First-principles data

Within a fit to the RPA's screening (on r2SCAN's bands), Ga$_{3}$GeSbAs$_{2}$ in Imm2, #44 is found to have a screening parameter μ of 1.18 Å⁻¹.
the magnesium cadmium zinc telluride Mg$_{2}$CdZn$_{2}$Te$_{5}$ in C2, #5 was studied in a fit to the RPA's screening (on r2SCAN's bands), where its screening parameter μ equals 1.13 Å⁻¹.
Within a fit to the RPA's screening (on r2SCAN's bands), BaGa$_{2}$SiSe$_{6}$ in P1, #1 is found to have a screening parameter μ of 1.20 Å⁻¹.
Within a fit to the RPA's screening (on r2SCAN's bands), LiTaO2 in R3m is found to have a screening parameter μ of 1.42 Å⁻¹.
Within a fit to the RPA's screening (on r2SCAN's bands), BeCdGe$_{2}$As$_{4}$ in I-4, #82 is found to have a screening parameter μ of 1.20 Å⁻¹.